PET-OMAD-S (machine-learned potential) gives tetragonal Y4Pt4GaSn (P4/mbm, #127) a volume of the unit cell (20 atoms) of 418.7 Å³.